DFT results

Compound, Space group, Method, Remark, Result
MoPtS2Se2, P-6m2, BEEF-vdW, doubtful: it relaxed to a cell whose proportions differ from the given one's by over 8%, unit cell volume (6 atoms) 133.0 Å³
Mn2Nb Laves phase, -, vdW-DF2, -, unit cell volume 168.2 Å³; number of formula units Z 4; volume per atom 14.02 Å³